monoclinic Al8P5BiAs2 [No. 6] | LC-ωPBE | calculated band gap E_g 4.90 eV
WC [Fm-3m] | r²SCAN-L | calculated band gap E_g 0.00 eV; vs measured: band gap 0 eV (cubic, a metal, no gap)
tetragonal Ni5Zn4Ga [No. 123] | DFT-r2SCAN | calculated band gap E_g 0.00 eV
LaScMgZn [P4mm] | DFT-r2SCAN | calculated band gap E_g 0.00 eV
NbW2Ge2Si4 [Fmm2] | DFT-PBEsol | calculated band gap E_g 0.00 eV
tetragonal Co2B [No. 140], +0.8% biaxial strain in the (001) plane | AM05+SOC | calculated band gap E_g 0.00 eV; vs measured: unstrained Co2B (I4/mcm): band gap 0 eV (a metal, no gap)
trigonal Pd7Cu2 [No. 162] | DFT-r2SCAN | calculated band gap E_g 0.00 eV
hexagonal Ti2RhPtGa2 [No. 187], +2.4% biaxial strain in the (0001) plane | DFT-PBEsol | calculated band gap E_g 0.00 eV
HfCoSi [P4/nmm] | BEEF-vdW | calculated band gap E_g 0.00 eV
CsRbWO4 [I-4] | DFT-HSE06 | calculated band gap E_g 5.70 eV
wurtzite AlP [P63mc], at 1.5 GPa | r²SCAN0 | calculated band gap E_g 3.57 eV; vs measured: AlP (zincblende, F-43m) at ambient pressure: band gap 2.43 eV (300 K, indirect)
cubic BaLu2Se4 [No. 227] | RS-DDH | calculated band gap E_g 3.45 eV
monoclinic RbLiCdCl4 [No. 11] | DFT-HSE06 | calculated band gap E_g 5.00 eV
monoclinic IrBr3 [No. 12] | DFT-HSE06 | calculated band gap E_g 2.76 eV
YTi2Al4 [I4/mmm] | HISS | calculated band gap E_g 0.00 eV
triclinic CaHfSe3 [No. 2] | optPBE-vdW | calculated band gap E_g 0.41 eV
tetragonal Al2SSe2 [No. 109] | DFT-PBEsol | calculated band gap E_g 2.45 eV
orthorhombic V3Mn6AlGa2 [No. 71] | DFT-r2SCAN (remark: doubtful) | calculated band gap E_g 0.00 eV
hexagonal Ba3(BO3)As [No. 194] | DFT-HSE06 | calculated band gap E_g 2.29 eV
monoclinic C5H8BrCuF2NO2 [No. 11] | DFT-HSE06 | calculated band gap E_g 4.00 eV
orthorhombic Na3HF2 [No. 71] | DFT-HSE06 | calculated band gap E_g 5.86 eV
rhombohedral RbAgBr2 [No. 166] | HSE12s | calculated band gap E_g 3.76 eV
trigonal BaMgCu2P2 [No. 164] | r²SCAN+D3(BJ) | calculated band gap E_g 0.00 eV
Ba4Zr3O10 [I4/mmm] | DD-r²SCANH with spin-orbit coupling | calculated band gap E_g 5.66 eV